First-principles data

GGA-PBE run on cubic Pd (Fm-3m, cubic) finished: volume of the conventional unit cell = 61.25 Å³, number of atoms in the cell = 4